Calculated properties

1. AlGa₂N₃ in P3m1, no. 156: PBE+D4 volume of the conventional unit cell 66.43 Å³, number of atoms in the cell 6, volume per atom 11.07 Å³
2. GaInS₃ in Cmc2₁, no. 36: rev-vdW-DF2 volume of the conventional unit cell 451.0 Å³, number of formula units Z 4, volume per atom 22.55 Å³